First-principles data

r2SCAN with HSE06 band edges predicts that the point defect H_i in PbSb2O6-type calcium metaantimonate (in the growth regime where the defect forms most readily) (remark: further charges may be stable) has a formation energy with Fermi level in mid gap of -0.26 eV.

r2SCAN with HSE06 band edges predicts that Mg on Cu's site in Cu2SiS3 (space group Cmc21) (in the growth that favours it most) has a formation energy with Fermi level in mid gap of 1.20 eV.

r2SCAN with HSE06 band edges predicts that the point defect O_i in natrotantite (Na2Ta4O11) (in the growth regime where the defect forms most readily) (remark: further charges may be stable) has a formation energy with Fermi level in mid gap of 1.93 eV.

r2SCAN with HSE06 band edges gives the point defect S_i in spinel magnesium scandium sulfide (in the growth regime where the defect forms most readily) a formation energy with Fermi level in mid gap of 1.34 eV.

r2SCAN with HSE06 band edges predicts that In vacancy in ScIn(BO3)2 (space group R-3) (in the growth that favours it most) (remark: further charges may be stable) has a formation energy with Fermi level in mid gap of 2.90 eV.

r2SCAN with HSE06 band edges predicts that the point defect N_O in double perovskite Ba2YSbO6 (in the growth regime where the defect forms most readily) has a formation energy with Fermi level in mid gap of 2.27 eV.

r2SCAN with HSE06 band edges predicts that the point defect F_O in ErMoO4Cl (space group C2/m, monoclinic) (8j position, fractional coordinates 0.2, 0.31, 0.15, at the defect's most favourable allowed chemical potentials) has a formation energy with Fermi level in mid gap of 0.82 eV.

r2SCAN with HSE06 band edges gives interstitial Cu in Y2(CN2)3 (space group C2/m) (in the growth that favours it most) a formation energy with Fermi level in mid gap of 1.54 eV.